Simulation summary

Formula & System & Functional & Remark & Result \\
\hline
4H-carborundum & aluminum on the silicon site next to interstitial hydrogen & HSE & - & binding energy of the complex (energy released on pairing) for EF at the VBM 1.08 eV; binding energy of the complex (energy released on pairing) for EF at midgap 1.24 eV; binding energy of the complex (energy released on pairing) for EF at the CBM -0.39 eV; binding energy of the complex (energy released on pairing) for neutral defects 3.42 eV \\
GaAs (gallium(III) arsenide) & copper on the gallium site next to silicon on the arsenic site & r²SCAN & Cu_Ga–Si_As can rearrange into a lower defect & binding energy of the complex (energy released on pairing) for (Cu_Ga-Si_As)^- formed from Cu_Ga^0 + Si_As^- 0.24 eV; binding energy of the complex (energy released on pairing) for (Cu_Ga-Si_As)^2- formed from Cu_Ga^- + Si_As^- -0.17 eV; binding energy of the complex (energy released on pairing) for (Cu_Ga-Si_As)^3- formed from Cu_Ga^2- + Si_As^- -0.86 eV \\